{"compound": "Cu2GeY2", "space_group": "Cmmm", "method": "AM05", "remark": "doubtful: it includes the strain energy of another functional's geometry", "formation enthalpy [eV/atom]": -0.4}
{"compound": "Co2SiZn", "space_group": "Fm-3m", "method": "GGA-PBEsol", "formation enthalpy [eV/atom]": -0.4}